1. a-O₆₆.₆₇Te₃₃.₃₃, S_O defect, average over sites: hybrid DFT (HSE06) (remark: this method missed its lab check; a learned potential made the glass; often inside a band) vertical level above valence band (charge 0 to +1) 0.00 eV, vertical level below conduction band (charge 0 to +1) 3.93 eV
2. ordered Ge₀.₅Si₀.₅As₀.₅P₀.₅ in P3m1: r2SCAN+rVV10 mean Bader charge (Ge) 0.23 e, mean Bader charge (Si) 1.49 e, mean Bader charge (As) -0.32 e, mean Bader charge (P) -1.40 e
3. O7 S1 U3 in Pm: r2SCAN+U electron mass (along c) 27 m_e
4. chalcopyrite LiInSe₂ in I4̄2d: the RPA on formation and cohesion (on r2SCAN's orbitals) cohesive energy by the RPA 3.19 eV per atom
5. Li1 Mn3 S4 Se2 in P3̄m1: r2SCAN+rVV10 states at the Fermi level 0.33 per eV per atom
6. Cd2TeSe in Pmc21: hybrid DFT (HSE06) calculated band gap 1.44 eV
7. Mg2InOsO6 in R3: DFT (r2SCAN) sizes of spin moments (with spin-orbit coupling, Os) 1.34 μB
8. barium platinum sulfide (Ba₃PtS₂) in Immm: r2SCAN+rVV10 bulk modulus 45 GPa
9. tantalum nickel boride (Ta₂NiB₃) in Fmmm: DFT (r2SCAN) states at Fermi level with spin-orbit coupling 0.15 per eV per atom, cohesive energy with spin-orbit coupling 7.03 eV/atom
10. TaNi2TeSe2 in P21/m: r2SCAN+rVV10 reflectance (450 nm) 40 %, reflectance (550 nm) 38 %, reflectance (633 nm) 38 %, reflectance (650 nm) 38 %
11. CaTi2O4 in Cmcm, Pt substituting for Ca, 1 in 6: hybrid DFT (HSE06) density of states within about 0.4 eV of the Fermi level 0.174 states/eV per atom
12. K2NiF4-type Ba₂ZrO₄, biaxially strained by -3% in the (001) plane: hybrid DFT (HSE06) lowest optical phonon at the zone centre (negative if imaginary) 89.98 cm⁻¹